compound, symmetry, case, theory, remark, result
Na2Cu2NpTe4, "P-1, no. 2", -, r2SCAN+rVV10, -, Te 5s-band center vs. VBM (occupied states) -10.91 eV; Te 5p orbital occupancy per atom 4.7; Te 5p-band center vs. VBM (occupied states) -2.48 eV
Ca3PtCu3, "C2/m, no. 12", -, r²SCAN, -, maximum ρλ over the transport axes 35.4 ×10⁻¹⁶ Ω m²
Mg2Zr3N5, "C2/m, no. 12", -, r2SCAN+rVV10, -, difference in %R between polarizations (λ = 1064 nm) 64 points
clinoenstatite (magnesium metasilicate), "P21/c, no. 14", valence-band holes, r2SCAN + SOC, "The holes are so heavy that they may hop rather than move in bands, which the calculation assumes", peak relaxation-time-normalized power factor at 300 K 6.0 ×10¹⁰ W/(m K² s); peak relaxation-time-normalized power factor at 600 K 8.7 ×10¹⁰ W/(m K² s); peak relaxation-time-normalized power factor at 900 K 8.7 ×10¹⁰ W/(m K² s)
ThPuS4, P4/mmm, -, r²SCAN, -, energy above hull (E_hull) 28 meV atom⁻¹; cohesion energy 5.55 eV per atom; D_calc 7.02 g/cm³; DFT+SOC formation energy -2.054 eV per atom
La10Ge4N3, "I4/mmm, no. 139", -, r²SCAN, -, La 5d PDOS at EF (states/eV/La atom) 0.75; La 4f PDOS at EF (states/eV/La atom) 0.12; Ge 4s PDOS at EF (states/eV/Ge atom) 0.010; Ge 4p PDOS at EF (states/eV/Ge atom) 0.21; N 2p PDOS at EF (states/eV/N atom) 0.062
ScNiCu2, "I-4m2, no. 119", -, r²SCAN, -, "real part of the dielectric function at 633 nm 2.9; optical dielectric constant (imaginary part, 633 nm) 25"
C8H4MnO4, P2/c, -, r2SCAN + SOC, -, magnetocrystalline anisotropy energy per unit volume 0.071 MJ/m³; MCA energy 0.076 meV per magnetic atom
LaCuPCl, "R-3m, no. 166", -, r2SCAN+rVV10, -, effective mass of holes in the a–b plane 2.5 m_e; effective hole mass along the crystallographic c axis 49 m_e
Al8Pb, "I4/mmm, no. 139", -, PET-MAD-S 1.6 (machine-learned potential), -, "elastic constant C44 26.58 GPa; VRH Poisson's ratio 0.380; speed of sound (longitudinal, polycrystalline) 4.856 km/s; speed of sound (shear waves, polycrystal) 2.136 km/s; elastic-constant Debye temperature TD 275.0 K"
Mn2PtN, "P63/mmc, no. 194", -, r²SCAN, -, formation energy -0.60 eV per atom
Cs2PdH6, "Fm-3m, no. 225", -, GGA-PBEsol, -, bulk modulus 14 GPa
Cr3B7O13I, F-43c, -, r2SCAN+U, -, bulk-to-shear modulus ratio 1.53; longitudinal sound velocity vL 8.66 km/s; shear wave velocity 5.12 km/s; average acoustic velocity 5.67 km/s; Debye temperature θD 798 K; minimal lattice thermal conductivity (k_min) 2.4 W/m·K
TaHfV2N4, "Pmm2, no. 25", at the lattice parameters of TaNbV2N4, HSE06, -, density of states within about 0.2 eV of the Fermi energy 0.363 states/eV per atom
cubic vacancy-ordered double perovskite rubidium hexaiodotellurate(IV), -, -, r2SCAN0, -, theoretical minimum direct energy gap 2.89 eV
ScPS2Se2, "P1, no. 1", -, GGA-PBEsol, -, theoretical band gap 0.84 eV
ditin pyrophosphate, "C2/c, no. 15", 119Sn Mössbauer spectroscopy, r2SCAN+rVV10, -, Sn isomer shift relative to CaSnO3 or SnO2 3.05 mm/s; quadrupole splitting (QS) at the Sn site 1.81 mm/s; EFG tensor eigenvalue Vzz for Sn -21.7 ×10²¹ V/m²; (Vxx − Vyy)/Vzz at the Sn site 0.18
La2(C3H2O6)3·6H2O, "R32, no. 155", -, r2SCAN+rVV10, -, energy above hull (E_hull) 74 meV atom⁻¹; cohesion energy 4.91 eV per atom; D_calc 2.28 g/cm³
aluminium thiophosphate, "I-4, no. 82", -, PET-OMAD-S+D3(BJ) (machine-learned potential), -, "elastic constant C44 35.42 GPa; VRH Poisson's ratio 0.258; speed of sound (longitudinal, polycrystalline) 4.508 km/s; speed of sound (shear waves, polycrystal) 2.575 km/s; elastic-constant Debye temperature TD 311.5 K"
BaSrMg2F8, "I-4, no. 82", conduction electrons, HSE06 + SOC, -, peak relaxation-time-normalized power factor at 300 K 3.0 ×10¹⁰ W/(m K² s); peak relaxation-time-normalized power factor at 600 K 8.5 ×10¹⁰ W/(m K² s); peak relaxation-time-normalized power factor at 900 K 15 ×10¹⁰ W/(m K² s)
BaGa4Al3, P4/mmm, -, GGA-PBEsol, -, lowest zone-center optical phonon frequency (negative if imaginary) 38.02 cm-1; ab-plane electron-phonon resistivity at 300 K 11.64 μΩ cm; phonon-limited electrical resistivity ρc at 300 K 60.20 μΩ cm; electron-phonon coupling strength λ 0.431; mean free path le of conduction electrons at 300 K 10.36 nm
K3Al2(PO4)3, "Pna21, no. 33", -, r²SCAN, -, energy above hull (E_hull) 0.0 meV atom⁻¹; cohesion energy 5.42 eV per atom; D_calc 2.44 g/cm³
Y2PtGa, "P21/m, no. 11", -, r²SCAN, -, maximum ρλ over the transport axes 25.4 ×10⁻¹⁶ Ω m²
SnGe5, "Imm2, no. 44", (010)-plane biaxial strain: +1.5%, GFN1-xTB (tight binding), -, lowest zone-center optical phonon frequency (negative if imaginary) 53.91 cm-1
RbTiF5, "Imma, no. 74", -, r²SCAN, -, conduction-band density-of-states effective mass 16 m_e; effective density of states for electrons at T = 300 K 1.5e+21 cm^-3; energy distance from the lowest conduction band to the next 0.02 eV; effective mass of a hole (m*h) 5.0 m_e; valence band DOS mass 8.9 m_e; 300 K effective density of valence-band states NV 6.6e+20 cm^-3
CaCuO2, "Cmmm, no. 65", at 300 kelvin, r²SCAN, -, lattice contribution to the thermal conductivity along a within one grain of size 100 nm 5.2 W/m·K; phonon thermal conductivity in the b direction inside one 100 nm grain 5.6 W/m·K; phonon thermal conductivity in the c direction inside one 100 nm grain 5.9 W/m·K
hexagonal gallium monosulfide, -, "manganese substitutional on gallium, site fraction 1/16", r2SCAN+rVV10, -, a-axis lattice constant 3.607 Å; c-axis lattice parameter 15.32 Å; mean dopant-site bond length (CN = 4) 2.369 Å; ΔV_atom/V_atom 0.225 %
CsIF, "I4/mmm, no. 139", -, PET-MAD-S 1.6 (machine-learned potential), -, bulk modulus 18 GPa
CaAg4Al6, "P-6m2, no. 187", -, r²SCAN, -, formation energy -0.14 eV per atom
"CoSi2(110) on top of Np(010), lattice match 2", -, -, r2SCAN+rVV10, -, work of separation W_sep 3.64 J/m2; minimum interfacial distance 2.51 Å; interfacial contact potential 1.26 eV
Hf2N2S, P-3m1, +1.5% uniaxial strain along [0001], N12, -, volume per atom 13.7 A^3/atom
germanium(II) sulfide, "Imma, no. 74", -, rev-vdW-DF2, -, density of states within about 0.2 eV of the Fermi energy 0.084 states/eV per atom